DFT results

Within r²SCAN, AgGaSeS in I212121 is found to have a ratio of bulk to shear moduli (K/G) of 3.62, a compressional wave velocity of 4.00 km/s, a sound velocity vT (shear mode) of 1.80 km/s, a vm of 2.03 km/s, a Debye temperature TD of 212 K and a minimal lattice thermal conductivity (k_min) of 0.52 W m-1 K-1.
Within r²SCAN+U, Sr3Cr2TiO9 in C2 is found to have a ratio of bulk to shear moduli (K/G) of 1.55, a compressional wave velocity of 7.99 km/s, a sound velocity vT (shear mode) of 4.70 km/s, a vm of 5.21 km/s, a Debye temperature TD of 689 K and a minimal lattice thermal conductivity (k_min) of 1.9 W m-1 K-1.